Simulation summary

BaBiO2(NO3) in Cm | r2SCANh, of the electrons alone, at long wavelengths | optical birefringence: 0.102 | index of refraction: 1.807